Calculations on La₄AuSe₂S [#10] with r2SCAN+rVV10 (remark: metallic, and in good metals electrons carry most of the heat) yield a ratio of bulk to shear moduli (K/G) of 2.40, a longitudinal sound velocity of 4.01 km/s, a S-wave velocity V_S of 2.07 km/s, an average sound velocity of 2.32 km/s, a characteristic Debye temperature Θ of 228 K and a minimum lattice thermal conductivity κ_min of 0.49 W/m-K. Calculations on AuIrS₂ [#166] with r2SCAN yield a ratio of bulk to shear moduli (K/G) of 3.19, a longitudinal sound velocity of 4.34 km/s, a S-wave velocity V_S of 2.04 km/s, an average sound velocity of 2.30 km/s, a characteristic Debye temperature Θ of 255 K and a minimum lattice thermal conductivity κ_min of 0.65 W/m-K. Calculations on V₂Ru₃Ir [#10] with r2SCAN (remark: metallic, and in good metals electrons carry most of the heat) yield a ratio of bulk to shear moduli (K/G) of 2.25, a longitudinal sound velocity of 6.23 km/s, a S-wave velocity V_S of 3.29 km/s, an average sound velocity of 3.68 km/s, a characteristic Debye temperature Θ of 459 K and a minimum lattice thermal conductivity κ_min of 1.3 W/m-K. Calculations on matlockite-type terbium oxychloride with r2SCAN yield a ratio of bulk to shear moduli (K/G) of 2.08, a longitudinal sound velocity of 4.51 km/s, a S-wave velocity V_S of 2.44 km/s, an average sound velocity of 2.72 km/s, a characteristic Debye temperature Θ of 315 K and a minimum lattice thermal conductivity κ_min of 0.79 W/m-K. Calculations on Mg₂Ir₂Si₃ [#12] with r2SCAN (remark: metallic, and in good metals electrons carry most of the heat) yield a ratio of bulk to shear moduli (K/G) of 1.91, a longitudinal sound velocity of 5.56 km/s, a S-wave velocity V_S of 3.08 km/s, an average sound velocity of 3.43 km/s, a characteristic Debye temperature Θ of 410 K and a minimum lattice thermal conductivity κ_min of 1.0 W/m-K. Calculations on MnInF₄ [#2] with r2SCAN+U yield a ratio of bulk to shear moduli (K/G) of 3.58, a longitudinal sound velocity of 4.90 km/s, a S-wave velocity V_S of 2.21 km/s, an average sound velocity of 2.49 km/s, a characteristic Debye temperature Θ of 318 K and a minimum lattice thermal conductivity κ_min of 0.95 W/m-K. Calculations on Mg₃Rh₄Bi [#166] with r2SCAN (remark: metallic, and in good metals electrons carry most of the heat) yield a ratio of bulk to shear moduli (K/G) of 1.88, a longitudinal sound velocity of 5.07 km/s, a S-wave velocity V_S of 2.83 km/s, an average sound velocity of 3.15 km/s, a characteristic Debye temperature Θ of 374 K and a minimum lattice thermal conductivity κ_min of 0.95 W/m-K. With r2SCAN+rVV10, we obtain for C₁₂H₁₅N₃O [#2] a ratio of bulk to shear moduli (K/G) of 2.11, a longitudinal sound velocity of 3.82 km/s, a S-wave velocity V_S of 2.06 km/s, an average sound velocity of 2.30 km/s, a characteristic Debye temperature Θ of 334 K and a minimum lattice thermal conductivity κ_min of 1.1 W/m-K.